DFT results

According to r2SCAN+rVV10, the scandium indium telluride ScInTe₃ [#160] has a lowest optical vibration at Γ of 28 cm⁻¹, a highest vibration at Γ, with the longitudinal shift of 248 cm⁻¹ and a mean frequency of the polar vibrations of 80 cm⁻¹.